First-principles data

ruthenium manganese silicide (Ru2MnSi) in P4/mmm was studied in r²SCAN, where its absorption of a small sphere in water (400 to 700 nm) equals 9.5 μm²/μm³ and its absorption of a small sphere in water (700 to 1350 nm) equals 3.8 μm²/μm³.
Within r²SCAN, WFe2Pt intermetallic in I-4m2 is found to have an absorption of a small sphere in water (400 to 700 nm) of 7.9 μm²/μm³ and an absorption of a small sphere in water (700 to 1350 nm) of 3.9 μm²/μm³.